potassium iron arsenide (KFe12As6) (P-31m, trigonal) by DFT (r2SCAN) → site magnetic moment (max.) 2.67 μB, μ0M 1.21 T, absolute DOS spin polarization at EF 20 %, E(lowest non-FM order) − E(FM) 23 meV per magnetic atom
zirconium germanide (Zr5Ge) (P-62m, hexagonal) by DFT (LDA) → density of states N(E) averaged over approximately EF ± 0.2 eV 1.000 states/eV per atom
In-Sn-Bi compound In8SnBi2 (Immm, orthorhombic) by DFT (r2SCAN) → width of the hyperbolic frequency range 0.00 eV, mean interband ε″ (800–2500 nm) 90
Sm3SbO7 (Cmcm, orthorhombic) by DFT (r2SCAN) → Sm phonon band center 137 cm-1, Sb phonon band center 245 cm-1, O phonon band center 420 cm-1
CSe2 (P42/mnm), at 3 GPa by HSE06+D3 → ΔV/V0 -30.62 %
Ca-Hf-Ir-Al compound CaHfIr2Al (I-4m2, tetragonal) by DFT (r2SCAN) → elastic constant C11 158 GPa, elastic constant C12 107 GPa, elastic constant C13 109 GPa, elastic constant C33 226 GPa, elastic constant C44 29.6 GPa, elastic constant C66 67.4 GPa
Ag-Zn compound Ag2Zn3 (Immm, orthorhombic) by DFT (r2SCAN) → ratio of absorption cross-section to particle volume for a small sphere suspended in water at wavelengths of 400 to 700 nm 10 μm²/μm³, ratio of absorption cross-section to particle volume for a small sphere suspended in water at wavelengths of 700 to 1350 nm 1.6 μm²/μm³
calcium zinc germanide (Ca3Zn4Ge2) (C2/m, monoclinic) by DFT (r2SCAN) (remark: metallic, and in good metals electrons carry most of the heat) → ratio of bulk to shear moduli (K/G) 1.33, longitudinal acoustic velocity 4.76 km s⁻¹, shear wave velocity 2.91 km s⁻¹, average sound velocity 3.22 km s⁻¹, Debye temperature 345 K, amorphous limit of the lattice thermal conductivity 0.77 W m⁻¹ K⁻¹
cesium rubidium cadmium arsenide (CsRbCd2As2) (P-3m1, trigonal), lattice fixed to that of CsKCd2As2 by hybrid DFT (HSE06) → computed minimum vertical band gap 0.547 eV
tantalum nickel platinum telluride (Ta5Ni21Pt5Te10) (I-4, tetragonal) by DFT (r2SCAN) → volumetric mass density 10.24 g/cc, energy relative to competing phases 34 meV per atom, E_coh per atom 4.93 eV atom⁻¹, density of states at the Fermi energy 0.47 per eV per atom
tungsten chromium oxide (WCrO4) (Cmmm, orthorhombic), Sb on the W site, substitution level 1/4 by DFT (r2SCAN) (remark: not the ground state) → a 6.428 Å, cell length b 6.644 Å, cell parameter along the c axis 2.982 Å, average bond length at the dopant site (6 nearest neighbors) 1.995 Å, relative change in mean atomic volume 1.033 %
TlCdAs3O6 (R3, rhombohedral) by DFT (r2SCAN) → volume 19.7 Å^3/atom
orthorhombic black elemental phosphorus, substitutional S by r2SCAN+rVV10 with HSE06 band edges → unpaired-spin count for q = +1 0.00, unpaired-spin count for q = 0 1, unpaired-spin count for q = -1 0.00
barium lanthanum gold telluride (BaLaAuTe3) (Cmcm, orthorhombic), electrons as charge carriers by r2SCAN with spin–orbit coupling (remark: The undoped crystal's own electrons and holes change the coefficient by 10 μV/K or more up to 10¹⁸ per cm³ at 900 K, and the second set's often at heavier doping and lower temperature too. Those values hang on the gap, and on giving electrons and holes the same relaxation time. r2SCAN usually makes a gap too narrow. HSE06 gives these bands a gap of 1.17 eV) → (S²σ/τ)_max at T = 300 K 5.3 ×10¹⁰ W/(m K² s), (S²σ/τ)_max at T = 600 K 14 ×10¹⁰ W/(m K² s), (S²σ/τ)_max at T = 900 K 23 ×10¹⁰ W/(m K² s)
Ta-Nb-W compound Ta3Nb4W2 (C2/m, monoclinic) by DFT (r2SCAN) → color coordinate L* 78, colour parameter a* 0.00, CIELAB b* 2, chroma (C*ab) 2
magnesium mercury selenide (MgHg2Se3) (Imm2, orthorhombic) by HSE06 with spin–orbit coupling → intrinsic Seebeck coefficient at 600 K with DOS scattering -736 μV/K, intrinsic Seebeck coefficient at 900 K with DOS scattering -482 μV/K
Ba3Nb2O18P4 (P-1, triclinic), electrons as charge carriers by HSE06 with spin–orbit coupling (remark: The electrons are so heavy that they may hop rather than move in bands, which the calculation assumes) → (S²σ/τ)_max at T = 300 K 5.8 ×10¹⁰ W/(m K² s), (S²σ/τ)_max at T = 600 K 4.4 ×10¹⁰ W/(m K² s), (S²σ/τ)_max at T = 900 K 3.3 ×10¹⁰ W/(m K² s)
Ca10V6O25 (P-6), (11-21) surface by r2SCAN+U → γ_surf 0.80 J m⁻²
Ta (110)/Au (111) interface, fit 4 by r2SCAN+rVV10 → work of separation per unit area 4.07 J m⁻², closest atomic contact across the interface 2.73 Å, work function difference (Ta minus Au) -0.320 eV
Ni-Ag compound Ni5Ag3 (Fmmm, orthorhombic), uniaxial strain ε = -2.4% along [100] by DFT (r2SCAN) → a 5.201 Å, cell length b 7.470 Å, cell parameter along the c axis 10.70 Å, volumetric mass density 9.859 g/cc, average nearest-neighbor distance 2.534 Å, shortest Ni–X distance (X in the first shell) 2.472 Å
AuV4C2S (P-6m2, hexagonal) by MACE-MPA-0 (machine-learned potential) → bulk modulus 181 GPa
Fe2P-type dimanganese phosphide by DFT (r2SCAN) → 3d-projected local density of states at the Fermi level per eV per manganese atom 0.59, 3p-projected local density of states at the Fermi level per eV per phosphorus atom 0.12
hafnium-oxygen glass (33.3 at.% Hf and 66.7 at.% O), F on the O site, arithmetic mean over sites, Fermi level at EV, with respect to molecular F2 and molecular O2 by hybrid DFT (HSE06) (remark: this method failed its lab check; a learned potential made the glass) → formation energy for q = +1 -3.49 eV, formation energy for q = -1 6.14 eV
2H-gallium monoarsenide, biaxially strained by -0.5% in the (11-20) plane by DFT-PBEsol → softest optical mode frequency at q = 0 (negative if unstable) 55.19 cm-1, lattice thermal conductivity perpendicular to the c axis at 300 K 32.67 W m⁻¹ K⁻¹ [experiment: unstrained GaAs (F-43m): thermal conductivity 46 W/(m K) (typical value)]